First-principles data

When reidite (zirconium silicate) is calculated with PET-OMAD-S+D3(BJ) (machine-learned potential), the lowest optical-branch frequency at the BZ center (negative for an imaginary mode) is 196.8 cm-1.
We ran r2SCAN+U on cobalt hydroxyphosphate (Pnnm) and found that its band gap pressure coefficient is -21.5 meV/GPa, its theoretical bandgap volume deformation potential αV is 1.94 eV, its theoretical direct-gap volume deformation potential aV is 1.94 eV, its d ln M/d ln V is 0.02 and its bulk modulus (K) is 90.4 GPa.
When CsInS2 (I-4m2) is calculated with SG4, the lowest optical-branch frequency at the BZ center (negative for an imaginary mode) is 57.78 cm-1.
When Ti2AgIn4 (I4/mmm) is calculated with r2SCAN, the d ln M/d ln V is 2.10 and the bulk modulus (K) is 75.8 GPa.
We ran r2SCAN+rVV10 on Rb2SnAs2 (Ibam) and found that its magnetic moment per atom is 0.00 μB per atom.
When YMn3Ga2 (P6/mmm) is calculated with r2SCAN, the D_calc is 6.17 g cm⁻³, the formation energy with respect to competing phases is 54 meV/atom, the cohesive energy is 3.60 eV per atom and the density of states at the Fermi level is 0.37 per eV per atom.
When gadolinium vanadate (P4/nbm) (uniaxial strain ∥ [110]: -1%) is calculated with HSE06, the lowest optical-branch frequency at the BZ center (negative for an imaginary mode) is 103.7 cm-1.
When K2NiZr2F12·6H2O (P21/c) is calculated with r2SCAN+U shifted to the HSE06 gap, the threshold energy for direct absorption of 1 per micrometer is 7.40 eV, the theoretical absorption onset energy minus bandgap is 0.87 eV, the threshold energy for direct absorption of 10 per micrometer is 7.52 eV, the α_direct at λ = 589 nm is 0.00 per μm and the photovoltaic efficiency limit of a 0.5 μm film from direct optical transitions is 0.0 %.